Li2Ge2S3 (C2/m, #12) was studied in r²SCAN, where its optical transition energy (median) equals 3.723 eV.
Within PBEsol, CdBeTiSe4 (I-4, #82) is found to have an optical transition energy (median) of 3.535 eV.
Ag2GeSTe2 (Cmc21) was studied in r²SCAN, where its optical transition energy (median) equals 2.897 eV.
NaZnI3 (C2/m, #12) was studied in r2SCAN+rVV10, where its optical transition energy (median) equals 6.811 eV.
Within r²SCAN, CaBi2O4 (C2/m, #12) is found to have an optical transition energy (median) of 6.781 eV.
Within r²SCAN, corundum-type Ga2O3 (+2.25% shear strain between [11-20] and [1-100]) is found to have an optical transition energy (median) of 10.64 eV, a strain energy of 1.671 meV per atom and a shear stress τ of 2.476 GPa.
Within rev-vdW-DF2, Sn3HfS3Se5 (P3m1) (+2% biaxial strain in the (0001) plane, other dimensions held) is found to have an optical transition energy (median) of 3.676 eV, a strain energy of 8.027 meV per atom and an avg. in-plane stress (+ = tension) of 2.552 GPa.
InAl2NAsP (Pc, #7) (2 + 2 superlattice) was studied in EV93 (remark: doubtful: so small a gap may close between the k-points), where its optical transition energy (median) equals 4.849 eV.
Within B1WC, AuAlSnSe4 (C2) (I-4 order) is found to have an optical transition energy (median) of 4.671 eV.
stannite-type Cu2ZnGeS4 (+3% uniaxial strain along [001]) was studied in N12, where its optical transition energy (median) equals 5.113 eV, its strain energy equals 3.068 meV per atom and its uniaxial stress σ (positive in tension) equals 1.994 GPa.
SbN9 (R-3, #148) was studied in MS1, where its optical transition energy (median) equals 5.942 eV.
Within r²SCAN, Sr2Ca2Bi2Se (I4/mmm) (at 1 GPa) is found to have an optical transition energy (median) of 3.180 eV.